compound, space group, theory, reflectivity at 450 nm [%], reflectivity at 550 nm [%], reflectivity at 633 nm [%], reflectivity at 650 nm [%]
LaPd4As3, "P4/mmm, #123", DFT (r2SCAN), 43, 45, 52, 52